AsN2SZr4 in #187 by r2SCAN => ωp 4.30 eV, Fermi-surface rms average of vF 5.04 ×10⁵ m/s, ρλ 15.1 ×10⁻¹⁶ Ω m², minimum plasma energy ħω_p 3.35 eV, largest intraband plasma frequency 4.71 eV, ρ × λ (best axis) 12.5 ×10⁻¹⁶ Ω m²
V2MoRu3 in P4/mmm by r2SCAN => ωp 4.59 eV, Fermi-surface rms average of vF 3.64 ×10⁵ m/s, ρλ 9.99 ×10⁻¹⁶ Ω m², minimum plasma energy ħω_p 2.52 eV, largest intraband plasma frequency 5.33 eV, ρ × λ (best axis) 7.58 ×10⁻¹⁶ Ω m²